DFT results

Calculations on La4PbGeI4 in C2/m with vdW-DF-C09 yield a unit cell volume of 750.3 Å³ and a number of atoms in the cell of 20.